1. MgZr$_2$Pt$_9$ intermetallic in P4/mmm, tetragonal: r²SCAN interband imaginary permittivity ε″ at 3 eV 23, interband imaginary permittivity ε″ at 5 eV 8.7
2. Ti$_4$ZnSnN$_2$ (titanium zinc tin nitride) in P$\bar{6}$m2, hexagonal: r²SCAN interband imaginary permittivity ε″ at 0.5 eV 60, interband imaginary permittivity ε″ at 0.75 eV 40, interband imaginary permittivity ε″ at 1 eV 52, interband imaginary permittivity ε″ at 1.25 eV 34, interband imaginary permittivity ε″ at 1.5 eV 23, interband imaginary permittivity ε″ at 2 eV 20
3. δ-WN in P$\bar{6}$m2, hexagonal: r²SCAN interband imaginary permittivity ε″ at 3 eV 6.2, interband imaginary permittivity ε″ at 5 eV 9.6
4. Li2BaIn2Sn2 in R-3m: r²SCAN interband imaginary permittivity ε″ at 0.5 eV 6.9, interband imaginary permittivity ε″ at 0.75 eV 13, interband imaginary permittivity ε″ at 1 eV 17, interband imaginary permittivity ε″ at 1.25 eV 21, interband imaginary permittivity ε″ at 1.5 eV 24, interband imaginary permittivity ε″ at 2 eV 26
5. Ta$_5$P$_4$ (tantalum phosphide) in I4/m, tetragonal: r²SCAN interband imaginary permittivity ε″ at 3 eV 13, interband imaginary permittivity ε″ at 5 eV 11
6. La2InN in Cmcm: r²SCAN interband imaginary permittivity ε″ at 0.5 eV 28, interband imaginary permittivity ε″ at 0.75 eV 25, interband imaginary permittivity ε″ at 1 eV 21, interband imaginary permittivity ε″ at 1.25 eV 19, interband imaginary permittivity ε″ at 1.5 eV 18, interband imaginary permittivity ε″ at 2 eV 19
7. Sc$_5$Au$_4$Sn intermetallic in P4/mmm, tetragonal: r²SCAN interband imaginary permittivity ε″ at 3 eV 9.3, interband imaginary permittivity ε″ at 5 eV 8.6
8. Y$_2$B$_5$ (yttrium boride) in C2/c, monoclinic: r²SCAN interband imaginary permittivity ε″ at 0.5 eV 44, interband imaginary permittivity ε″ at 0.75 eV 32, interband imaginary permittivity ε″ at 1 eV 24, interband imaginary permittivity ε″ at 1.25 eV 20, interband imaginary permittivity ε″ at 1.5 eV 16, interband imaginary permittivity ε″ at 2 eV 13
9. CoNiRh in Imm2: r²SCAN interband imaginary permittivity ε″ at 0.5 eV 103, interband imaginary permittivity ε″ at 0.75 eV 73, interband imaginary permittivity ε″ at 1 eV 56, interband imaginary permittivity ε″ at 1.25 eV 47, interband imaginary permittivity ε″ at 1.5 eV 38, interband imaginary permittivity ε″ at 2 eV 27
10. SrAu$_4$Si$_2$ (strontium gold silicide) in Cmmm, orthorhombic: r²SCAN interband imaginary permittivity ε″ at 3 eV 12, interband imaginary permittivity ε″ at 5 eV 5.8
11. TaPdCu intermetallic in P$\bar{6}$m2, hexagonal: r²SCAN interband imaginary permittivity ε″ at 3 eV 20, interband imaginary permittivity ε″ at 5 eV 8.6
12. CaPd$_4$ZnGa$_2$ intermetallic in R$\bar{3}$m, rhombohedral: r²SCAN interband imaginary permittivity ε″ at 0.5 eV 89, interband imaginary permittivity ε″ at 0.75 eV 39, interband imaginary permittivity ε″ at 1 eV 17, interband imaginary permittivity ε″ at 1.25 eV 11, interband imaginary permittivity ε″ at 1.5 eV 9.7, interband imaginary permittivity ε″ at 2 eV 10
13. Y2Pd4P3 in I-4m2: r²SCAN interband imaginary permittivity ε″ at 0.5 eV 6.1, interband imaginary permittivity ε″ at 0.75 eV 22, interband imaginary permittivity ε″ at 1 eV 31, interband imaginary permittivity ε″ at 1.25 eV 30, interband imaginary permittivity ε″ at 1.5 eV 21, interband imaginary permittivity ε″ at 2 eV 15
14. Ti$_2$PdSn intermetallic in P4/mmm, tetragonal: r²SCAN interband imaginary permittivity ε″ at 3 eV 11, interband imaginary permittivity ε″ at 5 eV 9.7
15. Rh2SnBi in Pmc21: r²SCAN interband imaginary permittivity ε″ at 0.5 eV 17, interband imaginary permittivity ε″ at 0.75 eV 35, interband imaginary permittivity ε″ at 1 eV 44, interband imaginary permittivity ε″ at 1.25 eV 28, interband imaginary permittivity ε″ at 1.5 eV 26, interband imaginary permittivity ε″ at 2 eV 20
16. antiperovskite Ni$_3$CuN: r²SCAN interband imaginary permittivity ε″ at 3 eV 9.5, interband imaginary permittivity ε″ at 5 eV 9.6
17. Ta$_2$NbIr intermetallic in P4$_2$/mmc, tetragonal: r²SCAN interband imaginary permittivity ε″ at 0.5 eV 77, interband imaginary permittivity ε″ at 0.75 eV 66, interband imaginary permittivity ε″ at 1 eV 57, interband imaginary permittivity ε″ at 1.25 eV 40, interband imaginary permittivity ε″ at 1.5 eV 42, interband imaginary permittivity ε″ at 2 eV 38
18. Ca3NiAu in C2/m: r²SCAN interband imaginary permittivity ε″ at 3 eV 5.0, interband imaginary permittivity ε″ at 5 eV 3.9
19. TaCo$_4$Ir intermetallic in F$\bar{4}$3m, cubic: r²SCAN interband imaginary permittivity ε″ at 0.5 eV 116, interband imaginary permittivity ε″ at 0.75 eV 77, interband imaginary permittivity ε″ at 1 eV 60, interband imaginary permittivity ε″ at 1.25 eV 40, interband imaginary permittivity ε″ at 1.5 eV 33, interband imaginary permittivity ε″ at 2 eV 20
20. Y$_2$Ru$_3$Ga intermetallic in R$\bar{3}$m, rhombohedral: r²SCAN interband imaginary permittivity ε″ at 0.5 eV 79, interband imaginary permittivity ε″ at 0.75 eV 69, interband imaginary permittivity ε″ at 1 eV 49, interband imaginary permittivity ε″ at 1.25 eV 43, interband imaginary permittivity ε″ at 1.5 eV 33, interband imaginary permittivity ε″ at 2 eV 21
21. Y$_3$Au$_3$Al$_8$ intermetallic in C2/m, monoclinic: r²SCAN interband imaginary permittivity ε″ at 0.5 eV 65, interband imaginary permittivity ε″ at 0.75 eV 53, interband imaginary permittivity ε″ at 1 eV 38, interband imaginary permittivity ε″ at 1.25 eV 33, interband imaginary permittivity ε″ at 1.5 eV 28, interband imaginary permittivity ε″ at 2 eV 24
22. ZrAsP in Pnma: r²SCAN interband imaginary permittivity ε″ at 0.5 eV 31, interband imaginary permittivity ε″ at 0.75 eV 31, interband imaginary permittivity ε″ at 1 eV 27, interband imaginary permittivity ε″ at 1.25 eV 20, interband imaginary permittivity ε″ at 1.5 eV 20, interband imaginary permittivity ε″ at 2 eV 18
23. Ti3Te2 in I4/mmm: r2SCAN+rVV10 interband imaginary permittivity ε″ at 0.5 eV 21, interband imaginary permittivity ε″ at 0.75 eV 23, interband imaginary permittivity ε″ at 1 eV 15, interband imaginary permittivity ε″ at 1.25 eV 19, interband imaginary permittivity ε″ at 1.5 eV 13, interband imaginary permittivity ε″ at 2 eV 17
24. K$_6$InS$_4$ (potassium indium sulfide) in P6$_3$mc, hexagonal: r2SCAN+rVV10 interband imaginary permittivity ε″ at 0.5 eV 18, interband imaginary permittivity ε″ at 0.75 eV 5.5, interband imaginary permittivity ε″ at 1 eV 2.1, interband imaginary permittivity ε″ at 1.25 eV 0.82, interband imaginary permittivity ε″ at 1.5 eV 0.93, interband imaginary permittivity ε″ at 2 eV 0.66